Calculated properties

## monoclinic CdSn2O2Br2 (space group C2/m, monoclinic)
r²SCAN+rVV10 results
cell volume (Z = 2): 314.0 Å³

## RbCuSb2Te4 (space group R3m)
r²SCAN+rVV10 results
cell volume (hexagonal axes): 777.4 Å³
number of atoms in the cell: 24

## Ni3Pd (space group Pmmn)
MEAM (force field) results
cell volume (8 atoms): 96.61 Å³

## orthorhombic Ga2AlAs2Sb (space group Imm2, orthorhombic)
PET-MAD-S 1.6 (machine-learned potential) results
cell volume: 298.4 Å³
number of formula units Z: 2

## triclinic W4Sb2Se11 (space group P1, triclinic)
r²SCAN+rVV10 results
cell volume: 431.5 Å³
number of atoms in the cell: 17

## PbFCl-type SrBrF
r²SCAN+rVV10 results
cell volume: 128.8 Å³
number of atoms in the cell: 6

## tetragonal Pd2Au (space group I4/mmm, tetragonal)
PET-OMat-S (machine-learned potential) results
cell volume (Z = 2): 96.84 Å³
volume per atom: 16.14 Å³

## NbPt3 (space group P21/m)
SCAN results
cell volume (16 atoms): 245.4 Å³

## MgTi11Si8 (space group P4/m)
DFT-PBE results
cell volume: 308.8 Å³
number of formula units Z: 1

## monoclinic CdGeI4 (space group Pm, monoclinic)
PBE+D3(BJ) results
cell volume (18 atoms): 636.4 Å³

## tetragonal Cu2Al4Bi (space group I4/mmm, tetragonal)
DFT (r2SCAN) results
cell volume (28 atoms): 523.3 Å³

## rhombohedral Pd5Be4P (space group R-3m, rhombohedral)
DFT (r2SCAN) results
cell volume (hexagonal axes): 354.9 Å³
number of atoms in the cell: 30
volume per atom: 11.83 Å³